Simulation summary

We ran DFT (r2SCAN) on Sb₂O(SO₄)₂ (P4₁2₁2, tetragonal) and found that its conventional cell volume is 769.1 Å³, its number of atoms in the cell is 52 and its volume per atom is 14.79 Å³.